First-principles data

| crystal | symmetry | functional | result |
|---|---|---|---|
| GaPH₃Cl | Cm, monoclinic | r2SCAN+D4 | formation energy -0.4 eV/atom |
| lanthanum stannate (La₂Sn₂O₇) | Fd3̄m, cubic | r²SCAN | density 6.75 g/cm³; energy above competing phases -120 meV/atom; cohesive energy 5.93 eV/atom |